DFT results

formula, space group, functional, hull distance [meV per atom], atomisation energy per atom [eV/atom], electronic density of states at the Fermi level N(EF) [per eV per atom], unrenormalized Sommerfeld coefficient γ0 [mJ/(mol K²)], crystallographic density Dx [g/cm3]
Ni9Y2Ca, "R3m, No. 160", r2SCAN, 6, 4.63, 0.71, 20.0, 7.33